First-principles data

PBE+U predicts that Ca1 O10 P2 V2 (Fdd2, No. 43) has a unit cell volume of 1381 Å³ and a number of formula units Z of 8. DFT-PBE predicts that HfTiN2 (P4/mmm) has a unit cell volume (12 atoms) of 129.1 Å³. DFT (LDA) gives silver indium telluride (I-42d, No. 122) a unit cell volume (16 atoms) of 506.0 Å³. PBE+D3(BJ) predicts that In4 S2 Se1 Te1 (P3m1, No. 156) has a conventional cell volume of 459.7 Å³, a number of atoms in the cell of 16 and a volume per atom of 28.73 Å³. PET-OMat-S (machine-learned potential) predicts that Ga2 In1 N6 Sc3 (Amm2, No. 38) has a conventional cell volume (Z = 2) of 315.7 Å³. HSE06+D3 predicts that carbon diselenide (Cmce, No. 64) has a unit-cell volume (Z = 4) of 395.4 Å³. DFT (r2SCAN) gives Ag2 Mn1 S4 Sn1 (Pmn21, No. 31) a volume of the unit cell of 377.6 Å³ and a number of formula units Z of 2. PET-MAD-S 1.6 (machine-learned potential) predicts that Ag2GeS2Te (Imm2) has a volume of the conventional unit cell of 304.2 Å³ and a number of formula units Z of 2. DFT (r2SCAN) gives Ca8 Mg2 Rh1 (C2/m, No. 12) a unit-cell volume (Z = 2) of 745.1 Å³ and a volume per atom of 33.87 Å³. DFT-PBE gives C1 N1 Nb2 (P3m1, No. 156) a cell volume of 54.79 Å³, a number of formula units Z of 1 and a volume per atom of 13.70 Å³. DFT (r2SCAN) predicts that CdTaF7 (Imma) has a cell volume V (36 atoms) of 667.4 Å³. DFT (r2SCAN) predicts that B3 Ru7 (P63mc, No. 186) has a cell volume of 226.6 Å³ and a number of atoms in the cell of 20.